Simulation summary

PBE+D3(BJ) run on 2H-stannic sulfide finished: volume = 22.6 Å³ per atom
DFT-PBEsol run on Mg2 N3 V1 (Cc) finished: volume = 11.3 Å³ per atom
DFT-PBEsol run on Al1 N2 W1 (P3m1) finished: lowest optical phonon at the zone centre (negative if imaginary) = 172.8 cm⁻¹
hybrid DFT (HSE06) run on Au1 Cr1 S4 (P2/m) finished: net magnetic moment = 0.00 μB per atom
r²SCAN+U run on CsNiO2 (Pna21) finished: density = 5.24 g/cm³, energy above competing phases = 77 meV/atom
DFT (r2SCAN) run on O4 V1 W1 (C2/m) finished: net magnetic moment = 0.33 μB per atom
DFT (r2SCAN) run on caesium iodate (R3m) finished: formation energy = -1.02 eV per atom [observed: CsIO3 (cubic, Pm-3m): formation enthalpy = -547 kJ/mol]
DFT (r2SCAN) run on Al1 Hf1 Pt2 (P63/mmc) finished: formation energy = -1.23 eV per atom
r²SCAN+rVV10 run on Zn2SnSe4 (I-4) finished: density = 5.35 g/cm³, energy above competing phases = 27 meV/atom, cohesive energy = 3.16 eV/atom
hybrid DFT (HSE06) run on Ba2SrCu3O6 (C2/m) finished: formation energy = -1.71 eV per atom
DFT-PBEsol run on NiAs-type scandium monotelluride, +2.4% uniaxial strain along [0001] finished: density of states within about 0.2 eV of the Fermi level = 0.837 states/eV per atom, mean Fermi velocity = 3.307 10⁵ m/s, Drude plasma energy (mean over directions) = 3.292 eV, Drude plasma energy (in the basal plane) = 3.074 eV, Drude plasma energy (along c) = 3.690 eV, resistivity times mean free path, ρλ (mean over directions) = 16.33 10⁻¹⁶ Ω m²
DFT (r2SCAN) run on rock-salt thallous bromide finished: static dielectric constant = 17.4 [observed: TlBr (CsCl type, Pm-3m): static permittivity = 30 (at 0.5-1 MHz)]